[DFT (PBEsol)] Li5BiF8 [C2/m] (remark: doubtful: it relaxed to a cell whose proportions differ from the given one's by over 8%): unit-cell volume (28 atoms) = 319.5 Å³, volume per atom = 11.41 Å³
[Stillinger-Weber (force field)] Cd4SSe3 [Cm]: unit-cell volume (16 atoms) = 431.2 Å³, volume per atom = 26.95 Å³